the cerium copper ruthenium silicide Ce<sub>2</sub>CuRuSi<sub>2</sub> (P-4m2) (biaxially strained by +1.5% in the (001) plane, cell otherwise fixed) was studied in PBEsol, where its spin polarisation near the Fermi level equals 47.38 %, its largest spin moment on one atom equals 0.527 μB, its energy relative to the unstrained cell equals 4.232 meV/atom and its mean in-plane stress, positive in tension equals 2.316 GPa.